Computed values

Zr₈Re (C2/m, No. 12) by Eliashberg theory (on r2SCAN's linear response, with PBEsol's spin-orbit correction) → ξ0 (clean limit) 7 nm, λ⟨ω²⟩ (r2SCAN, with any SOC correction) 245 meV², r2SCAN logarithmically averaged phonon energy ħω_log, with the spin-orbit coupling correction if any 10.7 meV